formula  symmetry  functional  result
orthorhombic La2GeN  #63  r2SCAN  elastic constant (C11) 115 GPa; elastic constant (C12) 71.3 GPa; elastic constant (C13) 27.6 GPa; elastic constant (C22) 182 GPa; elastic constant (C23) 51.7 GPa; elastic constant (C33) 129 GPa
monoclinic Nb3Hf2Si4  #14  r2SCAN  elastic constant (C11) 329 GPa; elastic constant (C12) 127 GPa; elastic constant (C13) 96.3 GPa; elastic constant (C22) 336 GPa; elastic constant (C23) 93.4 GPa; elastic constant (C33) 356 GPa
orthorhombic PdNi2Fe3  #65  r2SCAN  elastic constant (C44) 107 GPa; elastic constant (C55) 107 GPa; elastic constant (C66) 135 GPa
monoclinic ScMnF7  #4  r2SCAN+U and HSE06  elastic constant (C44) 46.6 GPa; elastic constant (C55) 17.9 GPa; elastic constant (C66) 91.8 GPa; elastic constant (C15) 8.6 GPa; elastic constant (C25) 1.7 GPa; elastic constant (C35) 11.4 GPa
orthorhombic Rh3RuLa8  #21  r2SCAN  elastic constant (C44) 14.4 GPa; elastic constant (C55) 13.3 GPa; elastic constant (C66) 11.7 GPa
C4H6CoO6  P21/c  r2SCAN+U+rVV10  elastic constant (C46) -9.6 GPa
Sr2ZnBiAs  Cmc21  r2SCAN+rVV10  elastic constant (C44) 22.1 GPa; elastic constant (C55) 25.0 GPa; elastic constant (C66) 29.8 GPa
monoclinic BiInCa2Sb  #11  r2SCAN+rVV10  elastic constant (C44) 23.5 GPa; elastic constant (C55) 21.6 GPa; elastic constant (C66) 20.6 GPa; elastic constant (C15) -4.4 GPa; elastic constant (C25) 6.3 GPa; elastic constant (C35) -4.3 GPa
tetragonal Pd3ScLa2Ge4  #115  r2SCAN  elastic constant (C11) 152 GPa; elastic constant (C12) 70.2 GPa; elastic constant (C13) 86.2 GPa; elastic constant (C33) 145 GPa; elastic constant (C44) 49.0 GPa; elastic constant (C66) 34.1 GPa
tetragonal BiNd2O2  #139  r2SCAN  elastic constant (C11) 128 GPa; elastic constant (C12) 61.1 GPa; elastic constant (C13) 36.8 GPa; elastic constant (C33) 106 GPa; elastic constant (C44) 23.8 GPa; elastic constant (C66) 50.9 GPa
orthorhombic AlNi2Y2  #71  r2SCAN  elastic constant (C11) 158 GPa; elastic constant (C12) 66.6 GPa; elastic constant (C13) 83.6 GPa; elastic constant (C22) 161 GPa; elastic constant (C23) 57.3 GPa; elastic constant (C33) 135 GPa
monoclinic Ga4Ir2Sc3  #12  r2SCAN  elastic constant (C11) 195 GPa; elastic constant (C12) 66.0 GPa; elastic constant (C13) 91.1 GPa; elastic constant (C22) 229 GPa; elastic constant (C23) 117 GPa; elastic constant (C33) 180 GPa
C11H9NO2  P-1  r2SCAN+rVV10  elastic constant (C11) 20.5 GPa; elastic constant (C12) 12.6 GPa; elastic constant (C13) 11.2 GPa; elastic constant (C22) 15.5 GPa; elastic constant (C23) 8.2 GPa; elastic constant (C33) 31.0 GPa
orthorhombic CoP  #62  r2SCAN  elastic constant (C11) 381 GPa; elastic constant (C12) 125 GPa; elastic constant (C13) 115 GPa; elastic constant (C22) 335 GPa; elastic constant (C23) 137 GPa; elastic constant (C33) 328 GPa
Ca2Co2GeN  Immm  r2SCAN  elastic constant (C44) 20.0 GPa; elastic constant (C55) 22.2 GPa; elastic constant (C66) 63.1 GPa
orthorhombic SrBaSi4  #20  r2SCAN  elastic constant (C44) 47.6 GPa; elastic constant (C55) 51.3 GPa; elastic constant (C66) 25.2 GPa